Simulation summary

VMn5Ga2 [I4/mmm] by r2SCAN → unit-cell volume (16 atoms) 229.1 Å³, volume per atom 14.32 Å³